{"formula": "Zn2Hg4Se5Te", "sg": "P3m1", "xc": "PET-MAD-S 1.6 (machine-learned potential)", "volume of the conventional unit cell (12 atoms) [Å³]": 339.1}
{"formula": "Zr3HfC4", "sg": "I4/mmm", "xc": "r²SCAN", "volume of the conventional unit cell [Å³]": 206.8, "number of formula units Z": 2}
{"formula": "ordered Mg2.5Zn0.5NiSbTe2", "sg": "R3m", "xc": "r²SCAN+rVV10", "volume of the conventional unit cell (hexagonal axes, 42 atoms) [Å³]": 941.2}
{"formula": "monoclinic ZrO2", "sg": "P2_1/c", "xc": "rigid-ion Morse (force field)", "volume of the conventional unit cell [Å³]": 141.6, "number of formula units Z": 4}
{"formula": "GeSi2O6", "sg": "C222", "xc": "r²SCAN", "volume of the conventional unit cell (18 atoms) [Å³]": 260.7}
{"formula": "orthorhombic MgSiN2", "xc": "r²SCAN+D3(BJ)", "volume of the conventional unit cell (Z = 4) [Å³]": 167.4}
{"formula": "Sn2AgF5", "sg": "I4/mmm", "xc": "r²SCAN+rVV10", "volume of the conventional unit cell [Å³]": 252.3, "number of formula units Z": 2}
{"formula": "ordered MoTe1.5Se0.5", "sg": "P3m1", "xc": "r²SCAN+rVV10", "volume of the conventional unit cell (6 atoms) [Å³]": 145.9}
{"formula": "Cr5Ge3", "sg": "I4/mcm", "xc": "r²SCAN", "volume of the conventional unit cell (32 atoms) [Å³]": 470.7, "volume per atom [Å³]": 14.71}
{"formula": "ordered In0.75Al0.25P0.5Sb0.5", "sg": "P-4m2", "xc": "mBEEF", "volume of the conventional unit cell (8 atoms) [Å³]": 226.6}
{"formula": "Cu4CoZr", "sg": "F-43m", "xc": "HSE", "remark": "doubtful", "volume of the conventional unit cell [Å³]": 329.8, "number of formula units Z": 4}
{"formula": "Mg2(OH)3Cl", "sg": "Pm", "xc": "rev-vdW-DF2", "volume of the conventional unit cell [Å³]": 98.91, "number of atoms in the cell": 9}
{"formula": "Cd4Hg3Te6I2", "sg": "Cm", "xc": "r²SCAN+rVV10", "volume of the conventional unit cell (Z = 2) [Å³]": 1073}
{"formula": "OsTi2O6", "sg": "P4_2/mnm", "xc": "r²SCAN", "volume of the conventional unit cell (Z = 2) [Å³]": 190.4}
{"formula": "chalcopyrite AlLiTe2", "xc": "r²SCAN+rVV10", "volume of the conventional unit cell (Z = 4) [Å³]": 476.2}
{"formula": "Ge5Si2C", "sg": "P3m1", "xc": "PET-OMat-S (machine-learned potential)", "volume of the conventional unit cell (Z = 1) [Å³]": 159.2}
{"formula": "Al4CoNi2", "sg": "R-3m", "xc": "MACE-MPA-0 (machine-learned potential)", "remark": "doubtful: it relaxed to a cell whose proportions differ from the given one's by over 8%", "volume of the conventional unit cell (hexagonal axes, Z = 3) [Å³]": 309.4}
{"formula": "CoHfP", "sg": "P2_1/m", "xc": "r²SCAN", "volume of the conventional unit cell (Z = 6) [Å³]": 241.7}
{"formula": "Sn2VBaF8", "sg": "P-1", "xc": "r²SCAN", "volume of the conventional unit cell (12 atoms) [Å³]": 195.5}
{"formula": "AgAlKFrCl6", "sg": "F-43m", "xc": "SCAN", "volume of the conventional unit cell (Z = 4) [Å³]": 1039}
{"formula": "BiNa6K6As3", "sg": "Cm", "xc": "PET-MAD-S 1.6 (machine-learned potential)", "volume of the conventional unit cell (Z = 2) [Å³]": 1030}
{"formula": "NbScSr2O6", "sg": "P4/mmm", "xc": "GGA-PBE", "volume of the conventional unit cell (10 atoms) [Å³]": 135.6, "volume per atom [Å³]": 13.56}
{"formula": "ordered In0.25Ga0.625Al0.125P", "sg": "P3m1", "xc": "GFN1-xTB (tight binding)", "volume of the conventional unit cell [Å³]": 369.1, "number of atoms in the cell": 16}
{"formula": "tetragonal BiOBr", "sg": "P4/nmm", "xc": "HSE", "remark": "doubtful: it relaxed to a cell whose proportions differ from the given one's by over 8%", "volume of the conventional unit cell (6 atoms) [Å³]": 139.1}